Calculated properties

Task: estimate the r2SCAN result for Mg1 Pt2 Sc1 (Fm-3m).
Answer: mean energy of a set of vacancies 1.27 eV

Q: What does r2SCAN give for Fe3Pd (Fm-3m)?
A: The mean energy of a set of vacancies is 1.30 eV.

Q: What does r2SCAN give for Au1 Nb6 Sb1 (Pm-3)?
A: The mean energy of a set of vacancies is 1.84 eV.